First-principles data

Formula; Space group; lab value; Functional; Remark; Result
zinc-blende GaN; F-43m; zone-centre LO phonon = 741 cm⁻¹ (zincblende, 300 K, Raman scattering); GGA-PBEsol; -; "highest phonon at Γ with LO-TO splitting 712 cm⁻¹; LO phonon at Γ 712 cm⁻¹"
Nb2CAs MAX phase; P63/mmc; -; DFT-LDA; the same as without the splitting, since it is a metal in LDA; highest phonon at Γ with LO-TO splitting 637 cm⁻¹
inverse spinel NiFe2O4; Imma; -; B3LYP; -; highest phonon at Γ with LO-TO splitting 687 cm⁻¹
tetragonal spinel Mn3O4; -; -; HSEsol; -; highest phonon at Γ with LO-TO splitting 734 cm⁻¹